## Ruddlesden–Popper Sr$_{3}$V$_{2}$O$_{7}$
spin-polarised G0W0@HSE06 results
E(lowest unoccupied d) − E$_{CBM}$ (G₀W₀/HSE06): 0.00 eV

## NbV$_{2}$O$_{6}$ (P1)
spin-polarised G0W0@HSE06 results
E(lowest unoccupied d) − E$_{CBM}$ (G₀W₀/HSE06): 0.00 eV